Simulation summary

## Ni2In-type MnNiGa
DFT (r2SCAN) results
Im ε$_{inter}$ at ħω = 0.5 eV: 26
Im ε$_{inter}$ at ħω = 0.75 eV: 9.7
Im ε$_{inter}$ at ħω = 1 eV: 11
Im ε$_{inter}$ at ħω = 1.25 eV: 12
Im ε$_{inter}$ at ħω = 1.5 eV: 17
Im ε$_{inter}$ at ħω = 2 eV: 17

## Y3RuAl3Ge2 in P-62m
DFT (r2SCAN) results
Im ε$_{inter}$ at ħω = 3 eV: 20
Im ε$_{inter}$ at ħω = 5 eV: 9.9

## Ni9ZnSi2 in P4/mmm
DFT (r2SCAN) results
Im ε$_{inter}$ at ħω = 0.5 eV: 43
Im ε$_{inter}$ at ħω = 0.75 eV: 62
Im ε$_{inter}$ at ħω = 1 eV: 72
Im ε$_{inter}$ at ħω = 1.25 eV: 64
Im ε$_{inter}$ at ħω = 1.5 eV: 47
Im ε$_{inter}$ at ħω = 2 eV: 25

## Hf$_{4}$CuAlN$_{2}$ in P$\bar{6}$m2, No. 187
DFT (r2SCAN) results
Im ε$_{inter}$ at ħω = 3 eV: 15
Im ε$_{inter}$ at ħω = 5 eV: 6.5

## MnSnS$_{2}$ in R$\bar{3}$m, No. 166
DFT (r2SCAN) results
Im ε$_{inter}$ at ħω = 0.5 eV: 44
Im ε$_{inter}$ at ħω = 0.75 eV: 21
Im ε$_{inter}$ at ħω = 1 eV: 16
Im ε$_{inter}$ at ħω = 1.25 eV: 13
Im ε$_{inter}$ at ħω = 1.5 eV: 13
Im ε$_{inter}$ at ħω = 2 eV: 12

## PdPt$_{3}$Ge$_{2}$ in Pmc2$_{1}$, No. 26
DFT (r2SCAN) results
Im ε$_{inter}$ at ħω = 3 eV: 14
Im ε$_{inter}$ at ħω = 5 eV: 9.0

## Mg$_{3}$Pd$_{2}$Sn$_{3}$ in Cmcm, No. 63
DFT (r2SCAN) results
Im ε$_{inter}$ at ħω = 3 eV: 13
Im ε$_{inter}$ at ħω = 5 eV: 5.1

## Y$_{3}$ScPt$_{12}$ in P4/mmm, No. 123
DFT (r2SCAN) results
Im ε$_{inter}$ at ħω = 3 eV: 18
Im ε$_{inter}$ at ħω = 5 eV: 11

## LaAl$_{3}$ in Cmcm, No. 63
DFT (r2SCAN) results
Im ε$_{inter}$ at ħω = 3 eV: 17
Im ε$_{inter}$ at ħω = 5 eV: 7.5

## CeReH9 in P63/mmc
DFT (r2SCAN) results
Im ε$_{inter}$ at ħω = 0.5 eV: 5.8
Im ε$_{inter}$ at ħω = 0.75 eV: 12
Im ε$_{inter}$ at ħω = 1 eV: 5.3
Im ε$_{inter}$ at ħω = 1.25 eV: 5.3
Im ε$_{inter}$ at ħω = 1.5 eV: 3.6
Im ε$_{inter}$ at ħω = 2 eV: 1.3

## ZrVFe in Imma, No. 74
DFT (r2SCAN) results
Im ε$_{inter}$ at ħω = 0.5 eV: 44
Im ε$_{inter}$ at ħω = 0.75 eV: 42
Im ε$_{inter}$ at ħω = 1 eV: 35
Im ε$_{inter}$ at ħω = 1.25 eV: 34
Im ε$_{inter}$ at ħω = 1.5 eV: 37
Im ε$_{inter}$ at ħω = 2 eV: 30

## Sr2PtZn in P21/m
DFT (r2SCAN) results
Im ε$_{inter}$ at ħω = 3 eV: 5.7
Im ε$_{inter}$ at ħω = 5 eV: 2.8

## ordered Ta$_{2.2}$Nb$_{0.8}$B$_{4}$ in Immm, No. 71
DFT (r2SCAN) results
Im ε$_{inter}$ at ħω = 0.5 eV: 54
Im ε$_{inter}$ at ħω = 0.75 eV: 40
Im ε$_{inter}$ at ħω = 1 eV: 30
Im ε$_{inter}$ at ħω = 1.25 eV: 25
Im ε$_{inter}$ at ħω = 1.5 eV: 25
Im ε$_{inter}$ at ħω = 2 eV: 17

## Y4SbTe2S in P2/m
r²SCAN+rVV10 results
Im ε$_{inter}$ at ħω = 3 eV: 6.0
Im ε$_{inter}$ at ħω = 5 eV: 8.4

## HfCo2Zn in P4/mmm
DFT (r2SCAN) results
Im ε$_{inter}$ at ħω = 3 eV: 18
Im ε$_{inter}$ at ħω = 5 eV: 9.4

## PdPt9Sb2 in P4/mmm
DFT (r2SCAN) results
Im ε$_{inter}$ at ħω = 3 eV: 18
Im ε$_{inter}$ at ħω = 5 eV: 6.7

## W$_{4}$Rh$_{5}$Cu in Pmmm, No. 47
DFT (r2SCAN) results
Im ε$_{inter}$ at ħω = 3 eV: 23
Im ε$_{inter}$ at ħω = 5 eV: 12

## La$_{3}$InSe$_{2}$ in Immm, No. 71
r²SCAN+rVV10 results
Im ε$_{inter}$ at ħω = 0.5 eV: 30
Im ε$_{inter}$ at ħω = 0.75 eV: 27
Im ε$_{inter}$ at ħω = 1 eV: 21
Im ε$_{inter}$ at ħω = 1.25 eV: 19
Im ε$_{inter}$ at ħω = 1.5 eV: 15
Im ε$_{inter}$ at ħω = 2 eV: 8.9

## Ba3Au2Al2 in Immm
DFT (r2SCAN) results
Im ε$_{inter}$ at ħω = 0.5 eV: 45
Im ε$_{inter}$ at ħω = 0.75 eV: 35
Im ε$_{inter}$ at ħω = 1 eV: 31
Im ε$_{inter}$ at ħω = 1.25 eV: 24
Im ε$_{inter}$ at ħω = 1.5 eV: 20
Im ε$_{inter}$ at ħω = 2 eV: 13

## LaZn2 in Imma
DFT (r2SCAN) results
Im ε$_{inter}$ at ħω = 3 eV: 7.4
Im ε$_{inter}$ at ħω = 5 eV: 7.1

## Sc6IrAu5 in Cmmm
DFT (r2SCAN) results
Im ε$_{inter}$ at ħω = 3 eV: 7.4
Im ε$_{inter}$ at ħω = 5 eV: 8.5

## AuNb2Te4 in C2/m
r²SCAN+rVV10 results
Im ε$_{inter}$ at ħω = 0.5 eV: 32
Im ε$_{inter}$ at ħω = 0.75 eV: 18
Im ε$_{inter}$ at ħω = 1 eV: 16
Im ε$_{inter}$ at ħω = 1.25 eV: 16
Im ε$_{inter}$ at ħω = 1.5 eV: 14
Im ε$_{inter}$ at ħω = 2 eV: 15

## Mo$_{2}$CoPt in Pmmm, No. 47
DFT (r2SCAN) results
Im ε$_{inter}$ at ħω = 3 eV: 27
Im ε$_{inter}$ at ħω = 5 eV: 11

## La6CoIr2Pt in R3
DFT (r2SCAN) results
Im ε$_{inter}$ at ħω = 0.5 eV: 48
Im ε$_{inter}$ at ħω = 0.75 eV: 38
Im ε$_{inter}$ at ħω = 1 eV: 35
Im ε$_{inter}$ at ħω = 1.25 eV: 26
Im ε$_{inter}$ at ħω = 1.5 eV: 24
Im ε$_{inter}$ at ħω = 2 eV: 15

## BaZn$_{2}$Ga$_{6}$ in P4/mmm, No. 123
DFT (r2SCAN) results
Im ε$_{inter}$ at ħω = 0.5 eV: 106
Im ε$_{inter}$ at ħω = 0.75 eV: 59
Im ε$_{inter}$ at ħω = 1 eV: 39
Im ε$_{inter}$ at ħω = 1.25 eV: 30
Im ε$_{inter}$ at ħω = 1.5 eV: 24
Im ε$_{inter}$ at ħω = 2 eV: 29

## ScCo$_{2}$P$_{2}$ in P4/nmm, No. 129
DFT (r2SCAN) results
Im ε$_{inter}$ at ħω = 3 eV: 14
Im ε$_{inter}$ at ħω = 5 eV: 7.9

## Ti$_{6}$C$_{2}$N in P4$_{2}$/mnm, No. 136
DFT (r2SCAN) results
Im ε$_{inter}$ at ħω = 0.5 eV: 16
Im ε$_{inter}$ at ħω = 0.75 eV: 22
Im ε$_{inter}$ at ħω = 1 eV: 22
Im ε$_{inter}$ at ħω = 1.25 eV: 21
Im ε$_{inter}$ at ħω = 1.5 eV: 17
Im ε$_{inter}$ at ħω = 2 eV: 14

## Sc$_{4}$Ru$_{5}$Ga in P4/mmm, No. 123
DFT (r2SCAN) results
Im ε$_{inter}$ at ħω = 0.5 eV: 70
Im ε$_{inter}$ at ħω = 0.75 eV: 27
Im ε$_{inter}$ at ħω = 1 eV: 11
Im ε$_{inter}$ at ħω = 1.25 eV: 7.2
Im ε$_{inter}$ at ħω = 1.5 eV: 8.0
Im ε$_{inter}$ at ħω = 2 eV: 8.2

## Ti$_{6}$O in P$\bar{3}$1c, No. 163
DFT (r2SCAN) results
Im ε$_{inter}$ at ħω = 0.5 eV: 54
Im ε$_{inter}$ at ħω = 0.75 eV: 38
Im ε$_{inter}$ at ħω = 1 eV: 40
Im ε$_{inter}$ at ħω = 1.25 eV: 36
Im ε$_{inter}$ at ħω = 1.5 eV: 30
Im ε$_{inter}$ at ħω = 2 eV: 26

## Y$_{3}$Ru$_{3}$Al in Cmcm, No. 63
DFT (r2SCAN) results
Im ε$_{inter}$ at ħω = 3 eV: 16
Im ε$_{inter}$ at ħω = 5 eV: 6.6

## ordered LaGa$_{0.5}$Al$_{1.5}$ in Fmmm, No. 69
DFT (r2SCAN) results
Im ε$_{inter}$ at ħω = 3 eV: 13
Im ε$_{inter}$ at ħω = 5 eV: 9.6

## RhPdBi$_{2}$ in P$\bar{3}$m1, No. 164
DFT (r2SCAN) results
Im ε$_{inter}$ at ħω = 3 eV: 12
Im ε$_{inter}$ at ħω = 5 eV: 5.8